Calculations on F4NaY (No. 141) with r²SCAN yield a unit cell volume of 312.5 Å³ and a number of atoms in the cell of 24.
With GGA-PBEsol, we obtain for fcc Cu a unit cell volume (4 atoms) of 45.39 Å³ and a volume per atom of 11.35 Å³.
With MACE-MPA-0 (machine-learned potential), we obtain for vacancy-ordered double perovskite Cl6Rb2Ti (No. 225) a conventional cell volume of 1087 Å³, a number of formula units Z of 4 and a volume per atom of 30.19 Å³.
Calculations on Al3B5N4P4 (No. 8) with GGA-PBE yield a cell volume (Z = 2) of 385.8 Å³.
Calculations on C4CaY (No. 65) with PET-MAD-S 1.6 (machine-learned potential) yield a cell volume (12 atoms) of 177.2 Å³.
Calculations on Co2Mn4O11 (No. 2) with r²SCAN yield a volume of the conventional unit cell of 306.3 Å³ and a number of formula units Z of 2.
Calculations on AlCu2Hf (No. 194) with r²SCAN yield a cell volume V (8 atoms) of 119.6 Å³.
Calculations on CoMo2 (No. 225) with LAK yield a conventional cell volume of 193.8 Å³, a number of atoms in the cell of 12 and a volume per atom of 16.15 Å³.
Calculations on CdHgSe2 (No. 154) with r²SCAN yield a volume of the conventional unit cell (12 atoms) of 318.4 Å³.
With PBE+SOC, we obtain for AlSb (No. 216) a unit cell volume of 242.2 Å³ and a number of atoms in the cell of 8.
With GGA-PBEsol, we obtain for GeZr3C3Sn (Amm2) a volume of the conventional unit cell of 296.4 Å³ and a number of atoms in the cell of 16.
Calculations on BaBrLaO2 (No. 107) with revTPSS yield a unit cell volume (Z = 2) of 240.8 Å³.
With r²SCAN, we obtain for K2CdCl2Br2 (I4/mmm) a unit-cell volume (Z = 2) of 444.4 Å³.
With HISS, we obtain for AgCuIn2Se2Te2 (No. 1) a unit cell volume (8 atoms) of 231.2 Å³.
Calculations on SSeTe2Ti2 (No. 156) with rVV10 yield a unit-cell volume of 148.7 Å³ and a number of atoms in the cell of 6.
With r²SCAN, we obtain for Al3Bi4H4InRb4 (No. 156) a volume of the conventional unit cell of 462.4 Å³ and a number of atoms in the cell of 16.